Simulation summary

1. Cu2Cd3O5 [C2/c], start: HSE06: G₀W₀@HSE06 G₀W₀(HSE06) fundamental gap 1.43 eV, minimum direct quasiparticle gap within a single spin channel (G_0W_0, HSE06 starting point) 1.73 eV, splitting between majority- and minority-spin conduction band edges in HSE06-based G0W0 0.18 eV, VBM exchange splitting ΔEex (G₀W₀/HSE06) 0.66 eV